Computed values

Within r²SCAN with spin–orbit coupling, MnFeGa in Pnma is found to have a spin magnetisation of 1.69 T.
NbVO₄ in I4₁/a was studied in r²SCAN with spin–orbit coupling, where its spin magnetisation equals 0.38 T.
Mn3Ni4Al in I4/mmm was studied in r²SCAN with spin–orbit coupling, where its spin magnetisation equals 1.69 T.
VF3 in P21/c was studied in r²SCAN with spin–orbit coupling, where its spin magnetisation equals 0.45 T.
Within r²SCAN with spin–orbit coupling, NiPd₄Au in Pmmm is found to have a spin magnetisation of 0.26 T.
CoCuP in P4/nmm was studied in r²SCAN with spin–orbit coupling, where its spin magnetisation equals 0.14 T.
Within r²SCAN with spin–orbit coupling, KMnGa₂(PO₄)₃·2H₂O in C2/c is found to have a spin magnetisation of 0.20 T.